DFT results

1. SrZnAsBr (R-3m): r2SCAN+rVV10 average net Bader charge per Sr atom 1.49 e, average net Bader charge per Zn atom 0.56 e, average net Bader charge per As atom -1.27 e, average net Bader charge per Br atom -0.78 e
2. Ru-Ir-Cu compound RuIr6Cu (P4/mmm): DFT-r2SCAN average net Bader charge per Ru atom 0.44 e, average net Bader charge per Ir atom -0.14 e, average net Bader charge per Cu atom 0.41 e
3. Hf-Ni-Cu compound Hf3Ni2Cu4 (P-62m): DFT-r2SCAN average net Bader charge per Hf atom 1.62 e, average net Bader charge per Ni atom -1.30 e, average net Bader charge per Cu atom -0.56 e
4. Nb2IrB2 (niobium iridium boride) (P4/mbm): DFT-r2SCAN average net Bader charge per Nb atom 1.38 e, average net Bader charge per Ir atom -1.18 e, average net Bader charge per B atom -0.79 e
5. Ba2Au7As (barium gold arsenide) (P-4m2): DFT-r2SCAN average net Bader charge per Ba atom 1.43 e, average net Bader charge per Au atom -0.39 e, average net Bader charge per As atom -0.17 e
6. La2InSe (lanthanum indium selenide) (Cmcm): r2SCAN+rVV10 average net Bader charge per La atom 1.41 e, average net Bader charge per In atom -1.30 e, average net Bader charge per Se atom -1.53 e
7. C22H8F14N2O4 (P-1): r2SCAN+rVV10 average net Bader charge per C atom 0.70 e, average net Bader charge per H atom 0.13 e, average net Bader charge per O atom -1.18 e, average net Bader charge per N atom -1.25 e, average net Bader charge per F atom -0.66 e
8. La-Y-In compound LaY2In (Immm): DFT-r2SCAN average net Bader charge per La atom 0.76 e, average net Bader charge per In atom -1.90 e
9. Sc2SnS (scandium tin sulfide) (R-3m): DFT-r2SCAN average net Bader charge per Sc atom 1.51 e, average net Bader charge per Sn atom -1.32 e, average net Bader charge per S atom -1.70 e
10. Sc-Ru-Al compound ScRuAl (Imma): DFT-r2SCAN average net Bader charge per Sc atom 1.49 e, average net Bader charge per Ru atom -2.69 e, average net Bader charge per Al atom 1.20 e
11. CsGaGeSe3 (Cmcm): r2SCAN+rVV10 average net Bader charge per Cs atom 0.80 e, average net Bader charge per Ga atom 1.02 e, average net Bader charge per Ge atom 0.76 e, average net Bader charge per Se atom -0.86 e
12. Cu6AsSe2 (C2/c): DFT-r2SCAN average net Bader charge per Cu atom 0.29 e, average net Bader charge per As atom -0.52 e, average net Bader charge per Se atom -0.62 e